First-principles data

| Compound | Space group | Theory | Result |
|---|---|---|---|
| double perovskite Ba$_{2}$ScSbO$_{6}$ | - | r²SCAN, harmonic | highest lattice vibrational frequency from the r2SCAN meta-GGA 748 cm^-1; lowest r2SCAN vibrational frequency among modes that double the unit cell (negative for an imaginary mode) 96 cm^-1; high-to-low edge ratio of the lowest-lying vibrational band gap at the r2SCAN level (1 if no gap opens) 1.07; r2SCAN phonon frequency for octahedral tilting (imaginary values given as negative) 127.7 cm^-1 |
| GaGe$_{2}$Sb | I$\bar{4}$2d, No. 122 | r²SCAN, harmonic | highest lattice vibrational frequency from the r2SCAN meta-GGA 275 cm^-1; lowest r2SCAN vibrational frequency among modes that double the unit cell (negative for an imaginary mode) 50 cm^-1; high-to-low edge ratio of the lowest-lying vibrational band gap at the r2SCAN level (1 if no gap opens) 1.04; C$_{V}$ per unit volume at 298 K (r²SCAN, harmonic) 1.499 MJ/(m³·K) |
| Tc$_{3}$Co$_{4}$Si | I4/mmm, No. 139 | r²SCAN, harmonic | highest lattice vibrational frequency from the r2SCAN meta-GGA 347 cm^-1; lowest r2SCAN vibrational frequency among modes that double the unit cell (negative for an imaginary mode) 25 cm^-1; high-to-low edge ratio of the lowest-lying vibrational band gap at the r2SCAN level (1 if no gap opens) 1; C$_{V}$ per unit volume at 298 K (r²SCAN, harmonic) 3.09 MJ/(m³·K) |
| BaZn2Sb2 | Pnma | r²SCAN, harmonic | highest lattice vibrational frequency from the r2SCAN meta-GGA 196 cm^-1; lowest r2SCAN frequency of phonon modes that double the primitive cell (negative if imaginary) 24.2 cm^-1; high-to-low edge ratio of the lowest-lying vibrational band gap at the r2SCAN level (1 if no gap opens) 1 |